{"formula": "CsI₆LaLiNa", "sg": "R3, #146", "xc": "LC-ωPBE", "calculated band gap [eV]": 9.45}
{"formula": "Ag₆SrZn₆", "sg": "C2/m, #12", "case": "neutral Zn antisite on the Ag site (site 2 of 3), 26-site supercell, all Δμ = 0 relative to the elemental phases", "xc": "MACE-MPA-0 (machine-learned potential)", "formation energy [eV]": 0.01}